r2SCAN meta-GGA run on CoIr₄Ga₃ (space group I4/mmm) finished: energy above hull = 0.0 meV/atom, cohesive energy = 5.56 eV/atom, states at Fermi level = 0.18 per eV per atom, unenhanced Sommerfeld coefficient = 3.36 mJ/(mol K²), density = 15.86 g/cm³, formation energy with spin-orbit coupling = -0.313 eV/atom
r2SCAN meta-GGA run on ScFeGa₃ (space group Pm3̄m) finished: energy above hull = 45 meV/atom, cohesive energy = 3.84 eV/atom, states at Fermi level = 0.40 per eV per atom, unenhanced Sommerfeld coefficient = 4.75 mJ/(mol K²), density = 6.61 g/cm³
r2SCAN meta-GGA run on MnRu₄Al₃ (space group Pmmm) finished: energy above hull = 24 meV/atom, cohesive energy = 5.48 eV/atom, states at Fermi level = 0.74 per eV per atom, unenhanced Sommerfeld coefficient = 14.00 mJ/(mol K²), density = 8.45 g/cm³
GGA-PBEsol run on Ni₂GaAl (space group P4/mmm) finished: lowest optical phonon at the zone centre (negative if imaginary) = 156.7 cm⁻¹, mean linear thermal expansion coefficient at 300 K = 13.54 10⁻⁶/K, mean Grüneisen parameter at 300 K = 2.177, heat capacity at constant pressure at 300 K = 95.36 J/(mol K), entropy at 298.15 K = 119.28 J/(mol K)
r2SCAN meta-GGA run on Pr₂ZrS₅ (space group Pnma) finished: vibrational entropy (50 K) = 20.0 J/(mol K), vibrational entropy (100 K) = 72.0 J/(mol K), vibrational entropy (200 K) = 168.8 J/(mol K), vibrational entropy (298 K) = 239.2 J/(mol K), vibrational entropy (600 K) = 372.0 J/(mol K), vibrational entropy (1000 K) = 472.8 J/(mol K)
r2SCAN+rVV10 run on WMoTeSeS₂ (space group P3m1) finished: energy above hull = 94 meV/atom, cohesive energy = 4.92 eV/atom, states at Fermi level = 0.06 per eV per atom, unenhanced Sommerfeld coefficient = 0.90 mJ/(mol K²), density = 7.47 g/cm³, formation energy with spin-orbit coupling = -0.614 eV/atom
r2SCAN+U run on LaCrIrO6 (space group P-31c) finished: isochoric heat capacity (50 K) = 31.5 J/(mol K), isochoric heat capacity (100 K) = 70.2 J/(mol K), isochoric heat capacity (200 K) = 135.0 J/(mol K), isochoric heat capacity (298 K) = 171.9 J/(mol K), isochoric heat capacity (600 K) = 208.8 J/(mol K), isochoric heat capacity (1000 K) = 218.7 J/(mol K)
r2SCAN meta-GGA run on Ca2Pd5Zn2In (space group P4/mbm) finished: energy above hull = 3 meV/atom, cohesive energy = 3.69 eV/atom, states at Fermi level = 0.29 per eV per atom, unenhanced Sommerfeld coefficient = 6.9 mJ/(mol K²), density = 8.03 g/cm³
r2SCAN meta-GGA run on Eu₂Cu₆P₅ (space group I4/mmm) finished: energy above hull = 0.0 meV/atom, cohesive energy = 4.03 eV/atom, states at Fermi level = 0.23 per eV per atom, unenhanced Sommerfeld coefficient = 7.0 mJ/(mol K²), density = 7.01 g/cm³
r2SCAN meta-GGA run on TlCuPdF₅ (space group Imma) finished: energy above hull = 21 meV/atom, cohesive energy = 3.52 eV/atom, states at Fermi level = 0.15 per eV per atom, unenhanced Sommerfeld coefficient = 2.80 mJ/(mol K²), density = 6.30 g/cm³, formation energy with spin-orbit coupling = -1.691 eV/atom
r2SCAN meta-GGA run on LaYNi₂ (space group Amm2) finished: energy above hull = 16 meV/atom, cohesive energy = 4.64 eV/atom, states at Fermi level = 0.69 per eV per atom, unenhanced Sommerfeld coefficient = 6.52 mJ/(mol K²), density = 6.74 g/cm³
PBEsol+DMFT run on Co₅NiAl₆ (space group Cmmm) finished: electronic heat capacity coefficient γ = 22.88 mJ/(mol K²)